DFT results

1. TeSe3O8 (Ama2): MACE-MPA-0+D3(BJ) (machine-learned potential) (remark: doubtful: the cell and its end members may not have kept one structure) mixing energy relative to SeO2 and TeO2 in the P42/mbc structure 3.430 meV/atom